Calculations on a-Si-N (44 at.% N, balance Si, mass density 2.637 g cm⁻³) with r²SCAN with HSE06's shift (remark: a learned potential made the glass; this method failed a lab check: refractive index) yield a refractive index at a wavelength of 633 nm of 2.780.
With r²SCAN with HSE06's shift, we obtain for amorphous Zn76Sn24 oxide (remark: a learned potential made the glass) a refractive index at a wavelength of 633 nm of 2.093.
With r²SCAN with HSE06's shift, we obtain for a-In0.54Ge0.25Sn0.15Zn0.06O1.67 (remark: a learned potential made the glass) a refractive index at a wavelength of 633 nm of 2.015.
Calculations on a-Sn0.69Ga0.31O1.84 with r²SCAN with HSE06's shift (remark: a learned potential made the glass) yield a refractive index at a wavelength of 633 nm of 2.024.
With r²SCAN with HSE06's shift, we obtain for a-Sn0.65Ga0.27Zn0.08O1.78 (remark: a learned potential made the glass) a refractive index at a wavelength of 633 nm of 2.031.
Calculations on a-In0.48Zn0.4Si0.12O1.36 with r²SCAN with HSE06's shift (remark: a learned potential made the glass) yield a refractive index at a wavelength of 633 nm of 2.013.
With r²SCAN with HSE06's shift, we obtain for a-In0.73Zn0.27Ox (remark: a learned potential made the glass) a refractive index at a wavelength of 633 nm of 2.158.
With r²SCAN with HSE06's shift, we obtain for amorphous Si54N36H10 at 2.268 g/cm³ (remark: a learned potential made the glass; this method failed a lab check: refractive index) a refractive index at a wavelength of 633 nm of 2.806.
Calculations on a-GaInOx (Ga:In = 62:38) with r²SCAN with HSE06's shift (remark: a learned potential made the glass) yield a refractive index at a wavelength of 633 nm of 1.980.
With r²SCAN with HSE06's shift, we obtain for a-Si-B-C-N (22 at.% B, 10 at.% C and 6 at.% N, balance Si, mass density 2.080 g cm⁻³) (remark: a learned potential made the glass; this method failed a lab check: refractive index) a refractive index at a wavelength of 633 nm of 3.356.
Calculations on a-Si-N (36 at.% N, balance Si, mass density 2.630 g cm⁻³) with r²SCAN with HSE06's shift (remark: a learned potential made the glass; this method failed a lab check: refractive index) yield a refractive index at a wavelength of 633 nm of 3.251.